Zr<sub>4</sub>Ti<sub>2</sub>Ni<sub>9</sub> (Cm, no. 8) by r2SCAN → mean nearest-neighbour (NN) distance of zirconium for a coordination number of 12 2.764 angstrom